When AsBiTe3 (R3m) is calculated with HSE06+D3, the theoretical lowest direct bandgap is 0.658 eV. We ran HSE06 on the (10-11) face of AgRh2Sn4 (R-3m) (10.9 Å thick layer) and found that its theoretical band-gap energy is 0.0 eV. We ran r2SCAN on Ba8InPt2Rh (P2/m) and found that its E_form is -0.5 eV/atom. We ran r2SCAN on AgAs3O8 (C2/m) and found that its O 2p electron count per atom (filled states) is 4.8 and its normalized first moment of the occupied O 2p projected density of states about the VBM is -4.11 eV. We ran r2SCAN on Pd3InAl2 (P4/mmm) and found that its Pd 4d contribution to N(EF) in states per eV per Pd atom is 0.16, its In 5s contribution to N(EF) in states per eV per In atom is 0.069, its In 5p contribution to N(EF) in states per eV per In atom is 0.27 and its Al 3p contribution to N(EF) in states per eV per Al atom is 0.24. When La4Y11S22 (C2/m) is calculated with r2SCAN, the bulk modulus is 75 GPa. When electron transport in Ba4N4V (P-1) is calculated with HSE06 with spin–orbit coupling, the Seebeck coefficient at 300 K and a carrier concentration of 1e+18 cm⁻³ is -534 uV/K, the Seebeck coefficient at 300 K and a carrier concentration of 1e+19 cm⁻³ is -342 uV/K, the Seebeck coefficient at 300 K and a carrier concentration of 1e+20 cm⁻³ is -170 uV/K and the Seebeck coefficient at 300 K and a carrier concentration of 1e+21 cm⁻³ is -61 uV/K. When Al5RuO9 (P321) is calculated with r2SCAN, the bulk modulus is 256 GPa.